Calculated properties

Task: estimate the r2SCAN meta-GGA result for tetragonal Ni3Co4(107) in I4/mmm, No. 139.
Answer: work function 5.0 eV

Task: estimate the r2SCAN meta-GGA result for monoclinic InPt(51-1) in C2/m, No. 12 (PtIn2 termination above Pt).
Answer: work function 4.6 eV

Q: What does r2SCAN meta-GGA give for rhombohedral HoCe6O12(0001) in R-3, No. 148?
A: The work function is 3.5 eV.

Q: What does r2SCAN meta-GGA give for trigonal AuPd2Sr6(10-10) in P-31m, No. 162 (half a plane of Sr2Au termination above Sr2Pd)?
A: The work function is 2.6 eV.

Task: estimate the r2SCAN meta-GGA result for the (011) surface of CoIrSi2 in P21/m (no spin).
Answer: work function 4.8 eV

Task: estimate the HSE12s result for the (10-11) surface of Ag4In in R-3m (7.7 Å film).
Answer: work function 4.0 eV

Task: estimate the DFT-LDA result for tetragonal Bi3In5(100) in I4/mcm, No. 140.
Answer: work function 4.3 eV

Q: What does r2SCAN meta-GGA give for orthorhombic Sc4Se3S(010) in Cmmm, No. 65 (Sc2SeS termination above Sc)?
A: The work function is 2.8 eV.

Q: What does r2SCAN meta-GGA give for tetragonal Bi2Ni2ZrMg(101) in I-42d, No. 122 (half a plane of Ni termination above MgBi)?
A: The work function is 4.1 eV.

Q: What does r2SCAN meta-GGA give for tetragonal PtNiFe2(212) in P4/mmm, No. 123?
A: The work function is 4.6 eV.

Q: What does r2SCAN meta-GGA give for a (001) slab of InPd (thickness ≈ 10 Å, Sn substituted for the outermost In)?
A: The work function is 4.3 eV.

Q: What does HISS give for the (101) surface of HfTa4Si3 in I4/mcm (9.0 Å film)?
A: The work function is 4.1 eV.